DFT results

r2SCAN gives ZnSeO3 (Pbca) a high-frequency edge of the phonon DOS of 863 1/cm, a maximum ω<sub>LO</sub>(Γ) of 863 1/cm, a ⟨ω<sub>ph</sub>⟩ of 350 1/cm, a T<sub>D</sub> derived from the average phonon frequency of 671 K, a max. phononic bandgap width of 91 1/cm and a ZPVE of 65.1 meV/atom.
r2SCAN gives BaB<sub>2</sub>S<sub>6</sub> (Cmce) a high-frequency edge of the phonon DOS of 762 1/cm, a ⟨ω<sub>ph</sub>⟩ of 322 1/cm, a T<sub>D</sub> derived from the average phonon frequency of 619 K, a max. phononic bandgap width of 108 1/cm, a ZPVE of 60.0 meV/atom and a mass-specific isochoric heat capacity at 298 K of 0.504 J/g·K.
r2SCAN predicts that SrGeOS<sub>2</sub> (P2<sub>1</sub>2<sub>1</sub>2<sub>1</sub>) has a high-frequency edge of the phonon DOS of 835 1/cm, a maximum ω<sub>LO</sub>(Γ) of 835 1/cm, a ⟨ω<sub>ph</sub>⟩ of 257 1/cm, a T<sub>D</sub> derived from the average phonon frequency of 493 K, a max. phononic bandgap width of 172 1/cm and a ZPVE of 47.8 meV/atom.
r2SCAN+rVV10 gives ordered WSe<sub>1.5</sub>S<sub>0.5</sub> (P-6m2) a high-frequency edge of the phonon DOS of 423 1/cm, a ⟨ω<sub>ph</sub>⟩ of 212 1/cm, a T<sub>D</sub> derived from the average phonon frequency of 407 K, a max. phononic bandgap width of 9 1/cm, a ZPVE of 39.5 meV/atom and a mass-specific isochoric heat capacity at 298 K of 0.213 J/g·K.
r2SCAN gives TbAsSe (Pnma) (remark: may be too low, without LO-TO splitting) a high-frequency edge of the phonon DOS of 229 1/cm.
r2SCAN gives Na<sub>4</sub>RuH<sub>6</sub> (R-3c) a high-frequency edge of the phonon DOS of 1678 1/cm, a ⟨ω<sub>ph</sub>⟩ of 614 1/cm, a T<sub>D</sub> derived from the average phonon frequency of 1177 K, a max. phononic bandgap width of 418 1/cm, a ZPVE of 114.1 meV/atom and a mass-specific isochoric heat capacity at 298 K of 0.799 J/g·K.
r2SCAN+rVV10 predicts that Ag<sub>2</sub>HgSiSe<sub>3</sub>S (Cm) has a high-frequency edge of the phonon DOS of 530 1/cm, a maximum ω<sub>LO</sub>(Γ) of 530 1/cm, a ⟨ω<sub>ph</sub>⟩ of 157 1/cm, a T<sub>D</sub> derived from the average phonon frequency of 302 K, a max. phononic bandgap width of 108 1/cm and a ZPVE of 29.3 meV/atom.
r2SCAN+rVV10 predicts that CuTeSeCl (P21/c) has a high-frequency edge of the phonon DOS of 249 1/cm, a maximum ω<sub>LO</sub>(Γ) of 247 1/cm, a ⟨ω<sub>ph</sub>⟩ of 136 1/cm, a T<sub>D</sub> derived from the average phonon frequency of 260 K, a max. phononic bandgap width of 13 1/cm and a ZPVE of 25.2 meV/atom.
r2SCAN predicts that CuMg<sub>2</sub>V<sub>2</sub>O<sub>8</sub> (P2<sub>1</sub>/c) has a high-frequency edge of the phonon DOS of 973 1/cm, a maximum ω<sub>LO</sub>(Γ) of 973 1/cm, a ⟨ω<sub>ph</sub>⟩ of 405 1/cm, a T<sub>D</sub> derived from the average phonon frequency of 778 K, a max. phononic bandgap width of 130 1/cm and a ZPVE of 75.4 meV/atom.
r2SCAN predicts that matlockite-type PrOCl has a high-frequency edge of the phonon DOS of 557 1/cm, a maximum ω<sub>LO</sub>(Γ) of 545 1/cm, a ⟨ω<sub>ph</sub>⟩ of 236 1/cm, a T<sub>D</sub> derived from the average phonon frequency of 453 K, a max. phononic bandgap width of 84 1/cm and a ZPVE of 43.9 meV/atom.
r2SCAN gives CuPdZr2F11 (C2/m) (remark: has imaginary modes; may be too low, without LO-TO splitting) a high-frequency edge of the phonon DOS of 625 1/cm.
r2SCAN gives CaMg<sub>2</sub> (P6<sub>3</sub>/mmc) a high-frequency edge of the phonon DOS of 286 1/cm, a ⟨ω<sub>ph</sub>⟩ of 159 1/cm, a T<sub>D</sub> derived from the average phonon frequency of 305 K, a max. phononic bandgap width of 0 1/cm, a ZPVE of 29.5 meV/atom and a mass-specific isochoric heat capacity at 298 K of 0.801 J/g·K. Measurements on it find a Debye temperature of 426 K (from elastic constants).
r2SCAN+U gives BaVAs<sub>2</sub>O<sub>8</sub> (P2<sub>1</sub>/c) a high-frequency edge of the phonon DOS of 1048 1/cm, a ⟨ω<sub>ph</sub>⟩ of 394 1/cm, a T<sub>D</sub> derived from the average phonon frequency of 755 K, a max. phononic bandgap width of 136 1/cm, a ZPVE of 73.2 meV/atom and a mass-specific isochoric heat capacity at 298 K of 0.468 J/g·K.
r2SCAN predicts that Na<sub>2</sub>Cr<sub>2</sub>TiS<sub>6</sub> (C2/m) has a high-frequency edge of the phonon DOS of 386 1/cm, a maximum ω<sub>LO</sub>(Γ) of 384 1/cm, a ⟨ω<sub>ph</sub>⟩ of 223 1/cm, a T<sub>D</sub> derived from the average phonon frequency of 428 K, a max. phononic bandgap width of 0 1/cm and a ZPVE of 41.5 meV/atom.
r2SCAN+U predicts that ZnNiP<sub>2</sub>O<sub>7</sub> (P-1) has a high-frequency edge of the phonon DOS of 1263 1/cm, a maximum ω<sub>LO</sub>(Γ) of 1254 1/cm, a ⟨ω<sub>ph</sub>⟩ of 491 1/cm, a T<sub>D</sub> derived from the average phonon frequency of 942 K, a max. phononic bandgap width of 165 1/cm and a ZPVE of 91.3 meV/atom.
r2SCAN predicts that Ba<sub>3</sub>IrO<sub>7</sub> (P4/mbm) (remark: has imaginary modes; may be too low, without LO-TO splitting) has a high-frequency edge of the phonon DOS of 733 1/cm.
r2SCAN+rVV10 predicts that (CH<sub>6</sub>N<sub>3</sub>)(BF<sub>4</sub>) (R3m) has a high-frequency edge of the phonon DOS of 3645 1/cm, a maximum ω<sub>LO</sub>(Γ) of 3645 1/cm, a ⟨ω<sub>ph</sub>⟩ of 1038 1/cm, a T<sub>D</sub> derived from the average phonon frequency of 1991 K, a max. phononic bandgap width of 1777 1/cm and a ZPVE of 193.0 meV/atom.
r2SCAN gives pseudobrookite-type Sc<sub>2</sub>TiO<sub>5</sub> a high-frequency edge of the phonon DOS of 861 1/cm, a maximum ω<sub>LO</sub>(Γ) of 861 1/cm, a ⟨ω<sub>ph</sub>⟩ of 383 1/cm, a T<sub>D</sub> derived from the average phonon frequency of 735 K, a max. phononic bandgap width of 0 1/cm and a ZPVE of 71.3 meV/atom.
r2SCAN gives Mg<sub>3</sub>WO<sub>6</sub> (R-3) a high-frequency edge of the phonon DOS of 864 1/cm, a ⟨ω<sub>ph</sub>⟩ of 386 1/cm, a T<sub>D</sub> derived from the average phonon frequency of 740 K, a max. phononic bandgap width of 53 1/cm, a ZPVE of 71.7 meV/atom and a mass-specific isochoric heat capacity at 298 K of 0.525 J/g·K.
r2SCAN predicts that Ti<sub>2</sub>Nb<sub>2</sub>C<sub>3</sub> (C2/m) has a high-frequency edge of the phonon DOS of 692 1/cm, a ⟨ω<sub>ph</sub>⟩ of 398 1/cm, a T<sub>D</sub> derived from the average phonon frequency of 764 K, a max. phononic bandgap width of 135 1/cm, a ZPVE of 74.1 meV/atom and a mass-specific isochoric heat capacity at 298 K of 0.400 J/g·K.
r2SCAN+rVV10 predicts that GaAlSb2 (I-42d) has a high-frequency edge of the phonon DOS of 324 1/cm, a maximum ω<sub>LO</sub>(Γ) of 324 1/cm, a ⟨ω<sub>ph</sub>⟩ of 174 1/cm, a T<sub>D</sub> derived from the average phonon frequency of 333 K, a max. phononic bandgap width of 80 1/cm and a ZPVE of 32.3 meV/atom.
r2SCAN predicts that BiRuS (P21/c) has a high-frequency edge of the phonon DOS of 397 1/cm, a ⟨ω<sub>ph</sub>⟩ of 205 1/cm, a T<sub>D</sub> derived from the average phonon frequency of 393 K, a max. phononic bandgap width of 33 1/cm, a ZPVE of 38.1 meV/atom and a mass-specific isochoric heat capacity at 298 K of 0.199 J/g·K.
r2SCAN+rVV10 gives K<sub>4</sub>CdCl<sub>6</sub> (R-3c) a high-frequency edge of the phonon DOS of 234 1/cm, a ⟨ω<sub>ph</sub>⟩ of 127 1/cm, a T<sub>D</sub> derived from the average phonon frequency of 244 K, a max. phononic bandgap width of 0 1/cm, a ZPVE of 23.6 meV/atom and a mass-specific isochoric heat capacity at 298 K of 0.550 J/g·K.
r2SCAN+U predicts that tetragonal Sr<sub>2</sub>NiWO<sub>6</sub> has a high-frequency edge of the phonon DOS of 853 1/cm, a ⟨ω<sub>ph</sub>⟩ of 322 1/cm, a T<sub>D</sub> derived from the average phonon frequency of 619 K, a max. phononic bandgap width of 101 1/cm, a ZPVE of 60.0 meV/atom and a mass-specific isochoric heat capacity at 298 K of 0.386 J/g·K.